With r2SCAN+rVV10, Reuss's bound at 300 K, we obtain for zinc-blende AlAs (F-43m) a Reuss bulk modulus at 300 K by r2SCAN with dispersion forces of 76.0 GPa. Experimentally, it has a bulk modulus of 78.1 GPa.